DFT results

manganese dioxide (Fd3̄m) | GGA-PBEsol (remark: not the ground state) | magnetic moment 3.0 μB per formula unit
Ba₄Mn₃SiO₁₂ (R3̄m) | r²SCAN | magnetic moment 3.0 μB per formula unit
Sr₇W₄O₁₉ (C2/m) | r2SCAN+rVV10 | magnetic moment 0.00 μB per formula unit
BaZn(SeO₃)₂ (P2₁/c) | r2SCAN+rVV10 | net magnetic moment 0.00 μB/formula unit
TiCo₂Ni (P4/mmm) | LAK (remark: doubtful) | total magnetic moment per formula unit 1.82 μB
Pb₂RuTaO₆ (P4/mmm) | BLYP (remark: another spin order may be lower) | magnetic moment 0.85 μB/formula unit
CuMn₂NbO₆ (R3) | vdW-DF-cx (remark: another spin order may be lower) | magnetic moment 2.0 μB/formula unit
K3Pa2NpSe6 (C2/m) | r2SCAN+rVV10 | net moment 0.00 μB/formula unit
Fe4Pt3Ni2 (C2/m) | r²SCAN (remark: another spin order may be lower) | total magnetic moment 14.52 μB per formula unit
LiCaAs (P4/nmm) | r2SCAN+rVV10 | total spin moment 0.00 μB per formula unit
KBaAg₂Te₄ (P4mm) | r2SCAN+rVV10 | magnetic moment 0.00 μB/formula unit
ThGeTe (I4/mmm) | GGA-PBE | net moment per formula unit 0.00 μB
NaV₄O₈ (I4/m) | r²SCAN | magnetic moment per formula unit 5.00 μB
CdZn₂Be₂S₅ (C2) | r2SCAN+rVV10 | net moment per formula unit 0.00 μB
Pt₃IrS₄ (Cmmm) | r²SCAN | magnetic moment per formula unit 0.00 μB
Sr₃Ca₂As₃ (P6₃/mcm) | r2SCAN+rVV10 (remark: the magnetic order is undecided) | total spin moment 0.99 μB/formula unit
ScAl(OH)₆ (R3) | r2SCAN+rVV10 | total magnetic moment 0.00 μB/formula unit
Ba2Ca3 (Cmce) | r²SCAN | magnetic moment 0.00 μB per formula unit
uklonskovite (NaMg(SO₄)F·2H₂O) | HSE06 | net moment 0.00 μB/formula unit
NaLaOsH6 (P3m1) | r2SCAN+rVV10 | total magnetic moment per formula unit 0.00 μB
CdZn₃I₆ (P2₁/m) | r2SCAN+rVV10 | magnetic moment per formula unit 0.00 μB
Ti₃Cr₂N₅ (C2/m) | GGA-PBEsol (remark: another spin order may be lower) | total spin moment 3.77 μB per formula unit
Cs2Ta3ReO12 (R3m) | HSE06 | magnetic moment 0.00 μB per formula unit
Ti₆C₅O (P4/mmm) | GGA-PBEsol | magnetic moment per formula unit 0.00 μB